Computed values

Q: What does r²SCAN give for MgGeP₂O₈ in C2/m ([001] axis strained uniaxially by -2%)?
A: The lowest ω_opt(Γ) (< 0 if imaginary) is 175.6 cm^-1, the average high-frequency dielectric constant is 2.929 and the orientationally averaged refractive index in the long-wavelength limit is 1.712.

Q: What does PBEsol give for In2Ga4AlN7 in Imm2?
A: The lowest ω_opt(Γ) (< 0 if imaginary) is 75.44 cm^-1.